* monoclinic LiBa2B5O10 (P21/m, monoclinic), T = 300 K: r2SCAN meta-GGA 50% thermal conductivity accumulation frequency 58 1/cm, 90% thermal conductivity accumulation frequency 397 1/cm
* rhombohedral AlSiP (R3m, rhombohedral), T = 300 K: r2SCAN meta-GGA 50% thermal conductivity accumulation frequency 103 1/cm, 90% thermal conductivity accumulation frequency 204 1/cm
* cubic aurous sulfide (Pn-3m, cubic), T = 300 K: r2SCAN meta-GGA 50% thermal conductivity accumulation frequency 59 1/cm, 90% thermal conductivity accumulation frequency 142 1/cm
* monoclinic Ca5Si2N6 (C2/c, monoclinic), T = 600 K: r2SCAN meta-GGA 50% thermal conductivity accumulation frequency 139 1/cm, 90% thermal conductivity accumulation frequency 701 1/cm
* stannite Cu2CoSiS4, T = 600 K: r2SCAN meta-GGA 50% thermal conductivity accumulation frequency 44 1/cm, 90% thermal conductivity accumulation frequency 81 1/cm
* monoclinic barium metasilicate (C2/c, monoclinic), T = 600 K: r2SCAN meta-GGA 50% thermal conductivity accumulation frequency 42 1/cm, 90% thermal conductivity accumulation frequency 118 1/cm
* rhombohedral BaMn(SeO4)2 (R-3, rhombohedral), T = 600 K: r²SCAN+U 50% thermal conductivity accumulation frequency 48 1/cm, 90% thermal conductivity accumulation frequency 162 1/cm
* cubic cesium hexachlorotitanate (Fm-3m, cubic), T = 300 K: r²SCAN+rVV10 50% thermal conductivity accumulation frequency 28 1/cm, 90% thermal conductivity accumulation frequency 85 1/cm
* monoclinic potassium fluorozirconate (C2/c, monoclinic), T = 300 K: r2SCAN meta-GGA 50% thermal conductivity accumulation frequency 55 1/cm, 90% thermal conductivity accumulation frequency 419 1/cm
* kotoite-type cadmium orthoborate, T = 300 K: r2SCAN meta-GGA 50% thermal conductivity accumulation frequency 46 1/cm, 90% thermal conductivity accumulation frequency 148 1/cm
* inverse spinel zinc orthostannate (Imma, orthorhombic), T = 300 K: r2SCAN meta-GGA 50% thermal conductivity accumulation frequency 57 1/cm, 90% thermal conductivity accumulation frequency 136 1/cm
* monoclinic Gd3SbO3 (C2/m, monoclinic), T = 600 K: r2SCAN meta-GGA 50% thermal conductivity accumulation frequency 46 1/cm, 90% thermal conductivity accumulation frequency 151 1/cm
* cubic hafnium(IV) nitride, T = 300 K: r2SCAN meta-GGA 50% thermal conductivity accumulation frequency 92 1/cm, 90% thermal conductivity accumulation frequency 215 1/cm
* LiPN2 (I-42d), at 600 K: r2SCAN meta-GGA 50% thermal conductivity accumulation frequency 157 1/cm, 90% thermal conductivity accumulation frequency 359 1/cm
* post-perovskite magnesium metagermanate (Cmcm, orthorhombic), T = 300 K: r2SCAN meta-GGA 50% thermal conductivity accumulation frequency 121 1/cm, 90% thermal conductivity accumulation frequency 418 1/cm
* hexagonal MoRu3 (P-6m2, hexagonal), T = 600 K: r2SCAN meta-GGA 50% thermal conductivity accumulation frequency 142 1/cm, 90% thermal conductivity accumulation frequency 194 1/cm
* orthorhombic CuSnIrS4 (Imma, orthorhombic), T = 300 K: r2SCAN meta-GGA 50% thermal conductivity accumulation frequency 45 1/cm, 90% thermal conductivity accumulation frequency 123 1/cm
* RbBe2(BO3)F2 (R-3c), at 300 K: r2SCAN meta-GGA 50% thermal conductivity accumulation frequency 265 1/cm, 90% thermal conductivity accumulation frequency 576 1/cm
* trigonal MnSnTeO6 (P-31c, trigonal), T = 600 K: r²SCAN+U 50% thermal conductivity accumulation frequency 70 1/cm, 90% thermal conductivity accumulation frequency 225 1/cm
* monoclinic Hf3NiPd3As4 (Pm, monoclinic), T = 300 K: r2SCAN meta-GGA 50% thermal conductivity accumulation frequency 41 1/cm, 90% thermal conductivity accumulation frequency 83 1/cm
* Ta (P-421m), at 300 K: r2SCAN meta-GGA 50% thermal conductivity accumulation frequency 56 1/cm, 90% thermal conductivity accumulation frequency 133 1/cm
* tetragonal La2Hf2O5S2 (I4/mmm, tetragonal), T = 600 K: r2SCAN meta-GGA 50% thermal conductivity accumulation frequency 61 1/cm, 90% thermal conductivity accumulation frequency 256 1/cm
* orthorhombic LaScTe3 (Pnma, orthorhombic), T = 300 K: r²SCAN+rVV10 50% thermal conductivity accumulation frequency 33 1/cm, 90% thermal conductivity accumulation frequency 121 1/cm
* triclinic MnP2O7 (P-1, triclinic), T = 600 K: r²SCAN+U 50% thermal conductivity accumulation frequency 85 1/cm, 90% thermal conductivity accumulation frequency 327 1/cm
* orthorhombic Mg2NiO4 (Imma, orthorhombic), T = 600 K: r²SCAN+U 50% thermal conductivity accumulation frequency 105 1/cm, 90% thermal conductivity accumulation frequency 283 1/cm
* trigonal W3MoSe6S2 (P3m1, trigonal), T = 300 K: r²SCAN+rVV10 50% thermal conductivity accumulation frequency 76 1/cm, 90% thermal conductivity accumulation frequency 126 1/cm
* perovskite calcium iridate, T = 300 K: r2SCAN meta-GGA 50% thermal conductivity accumulation frequency 73 1/cm, 90% thermal conductivity accumulation frequency 185 1/cm